DFT results

formula & space group & method & remark & result & experiment \\
\hline
cubic disodium sulfide & - & PBEsol & - & G_VRH 18.30 GPa; Hill Young's modulus E_H 45.49 GPa; single-crystal elastic constant C11 55.42 GPa; single-crystal elastic constant C12 16.59 GPa; single-crystal elastic constant C44 17.58 GPa & C11 81.4 GPa (antifluorite), C12 33.4 GPa (antifluorite), C44 21.3 GPa (antifluorite) \\
HfTi6C7 & R-3m & GFN1-xTB (tight binding) & - & G_VRH 138.4 GPa; Hill Young's modulus E_H 350.5 GPa; single-crystal elastic constant C11 438.0 GPa; single-crystal elastic constant C12 158.4 GPa; single-crystal elastic constant C13 157.7 GPa; single-crystal elastic constant C33 423.9 GPa & - \\
copper aluminum selenide (CuAlSe2) & R-3m & PBEsol & - & G_VRH 17.22 GPa; Hill Young's modulus E_H 47.49 GPa; single-crystal elastic constant C11 91.68 GPa; single-crystal elastic constant C12 29.32 GPa; single-crystal elastic constant C13 39.32 GPa & - \\
Ca3Ga3SnGe2H3 & R3 & PET-OMAD-S (machine-learned potential) & - & G_VRH 30.69 GPa; Hill Young's modulus E_H 76.68 GPa; maximum zone-centre vibrational frequency of the computational cell 1217 cm⁻¹; energy relative to the composition-weighted average of CaGaGeH and CaGaSnH in their P3m1 forms 6.141 meV atom⁻¹; ν_H 0.249; polycrystalline P-wave velocity 4.449 km/s & - \\
TaNb2CN2 & Pm & PET-OMAD-S (machine-learned potential) & - & G_VRH 153.3 GPa; Hill Young's modulus E_H 388.6 GPa; maximum zone-centre vibrational frequency of the computational cell 745.4 cm⁻¹; energy relative to the composition-weighted average of Ta3CN2 and Nb3CN2 in their Amm2 forms -8.866 meV atom⁻¹ & - \\
sodium yttrium sulfide (NaYS2) & R-3m & PET-OMAD-S (machine-learned potential) & - & G_VRH 32.07 GPa; Hill Young's modulus E_H 78.49 GPa; single-crystal elastic constant C11 104.1 GPa; single-crystal elastic constant C12 28.12 GPa; single-crystal elastic constant C13 23.86 GPa; single-crystal elastic constant C33 73.12 GPa & - \\
ordered Rb0.25K0.75Br & Pm-3m & PET-OMAD-S (machine-learned potential) & - & G_VRH 7.59 GPa; Hill Young's modulus E_H 19.43 GPa; maximum zone-centre vibrational frequency of the computational cell 110.3 cm⁻¹; energy relative to the composition-weighted average of KBr and RbBr in their Fm-3m forms 5.751 meV atom⁻¹; ν_H 0.281; polycrystalline P-wave velocity 2.896 km/s & - \\
calcium metatantalate (CaTa2O6) & P-31m & PET-OMAD-S (machine-learned potential) & - & G_VRH 51.80 GPa; Hill Young's modulus E_H 134.1 GPa; single-crystal elastic constant C11 261.0 GPa; single-crystal elastic constant C12 133.8 GPa; single-crystal elastic constant C13 57.65 GPa; single-crystal elastic constant C33 104.6 GPa & - \\
aluminium antimonide (AlSb) & F-43m & PBE & - & G_VRH 28.77 GPa; Hill Young's modulus E_H 72.31 GPa; single-crystal elastic constant C11 76.56 GPa; single-crystal elastic constant C12 35.97 GPa; single-crystal elastic constant C44 36.36 GPa & shear modulus 32.5 GPa (isotropic average), Young's modulus 83 GPa (polycrystal, 298 K), C11 89.4 GPa (300 K), C12 44.3 GPa (cubic ZnS structure), C44 40.76 GPa (zinc blende, 300 K) \\
LiNi2Sn & Fm-3m & PET-OMat-S (machine-learned potential) & - & G_VRH 22.33 GPa; Hill Young's modulus E_H 62.77 GPa; single-crystal elastic constant C11 112.2 GPa; single-crystal elastic constant C12 110.2 GPa; single-crystal elastic constant C44 69.60 GPa; ν_H 0.406 & - \\
VWCN & R3m & PET-MAD-S 1.6 (machine-learned potential) & - & G_VRH 118.2 GPa; Hill Young's modulus E_H 310.0 GPa; single-crystal elastic constant C11 432.2 GPa; single-crystal elastic constant C12 208.7 GPa; single-crystal elastic constant C13 188.3 GPa; single-crystal elastic constant C33 432.2 GPa & - \\
NbAgCuAl & P4mm & SevenNet-0 (machine-learned potential) & doubtful: it relaxed to a cell whose proportions differ from the given one's by over 8% & G_VRH 36.26 GPa; Hill Young's modulus E_H 100.7 GPa; single-crystal elastic constant C11 160.5 GPa; single-crystal elastic constant C12 138.2 GPa; single-crystal elastic constant C13 144.5 GPa; single-crystal elastic constant C33 178.6 GPa & - \\